Calculated properties

With GGA-PBEsol, we obtain for BeCdSnO4 in I-4 a unit-cell volume of 187.0 Å³, a number of formula units Z of 2 and a volume per atom of 13.36 Å³.

With r²SCAN, we obtain for NbNaAs2O7 in No. 1 a unit-cell volume of 152.2 Å³ and a number of formula units Z of 1.

Calculations on hcp Sr in P63/mmc with GGA-PBEsol yield a unit-cell volume of 104.7 Å³ and a number of atoms in the cell of 2.

With GGA-PBE, we obtain for NiCoIrW in No. 47 a unit-cell volume (Z = 1) of 51.59 Å³.

Calculations on SnSi5 in No. 119 with PET-OMAD-S (machine-learned potential) yield a unit-cell volume (12 atoms) of 265.3 Å³ and a volume per atom of 22.11 Å³.

With r²SCAN, we obtain for PtRh3W in No. 2 a unit-cell volume of 143.8 Å³, a number of atoms in the cell of 10 and a volume per atom of 14.38 Å³.

Calculations on Ag8In2SnPbSb4 in Cmmm with GGA-PBEsol yield a unit-cell volume (32 atoms) of 718.1 Å³.

Calculations on AgYSe2 in No. 166 with r²SCAN yield a unit-cell volume (hexagonal axes, Z = 3) of 289.8 Å³.